Calculations on K2NaAg3(CN)6 (space group P-31m) with r²SCAN shifted to the HSE06 gap yield a n(E ⊥ c) at 589 nm of 1.72 and a n_c(589 nm) of 1.84.

With r²SCAN shifted to the HSE06 gap, we obtain for Pd3Na2O4 (space group Immm) a refractive index at 589 nm for light polarized along a of 2.83, a refractive index at 589 nm for light polarized along b of 3.12 and a n_c(589 nm) of 2.41.

With r²SCAN+U shifted to the HSE06 gap, we obtain for NiCaAs2O7 (space group P21/c) a 589 nm refractive index for polarization 46° off the c-axis of 1.77, a refractive index at 589 nm for light polarized along b of 1.80 and a refractive index at 589 nm for light polarized at 26° to a of 1.80.

With r²SCAN shifted to the HSE06 gap, we obtain for Ba3RbSbO6 (space group R-3c) a n(E ⊥ c) at 589 nm of 1.93 and a n_c(589 nm) of 1.91.

With r²SCAN shifted to the HSE06 gap, we obtain for GeOSe (space group P-4) a n(E ⊥ c) at 589 nm of 2.43 and a n_c(589 nm) of 2.30.

Calculations on ScCoCl6 (space group C2) with r²SCAN+U+rVV10 shifted to the HSE06 gap yield a n(589 nm, E ⊥ ab) of 2.03, a refractive index at 589 nm for light polarized along a of 2.12 and a refractive index at 589 nm for light polarized along b of 2.12.

Calculations on TcLaO4Cl (space group C2/m) with r²SCAN shifted to the HSE06 gap yield a refractive index at 589 nm for light polarized along b of 1.88, a refractive index at 589 nm for light polarized at 10° to a of 2.02 and a 589 nm refractive index for polarization 24° off the c-axis of 2.07.

With r²SCAN+rVV10 shifted to the HSE06 gap, we obtain for C34H30O8 (space group P-1) a 589 nm refractive index for polarization 4° off the c-axis of 1.52, an index of refraction at 589 nm for light polarized almost perpendicular to the ac-plane of 1.88 and a refractive index at 589 nm for light polarized at 22° to a of 2.58.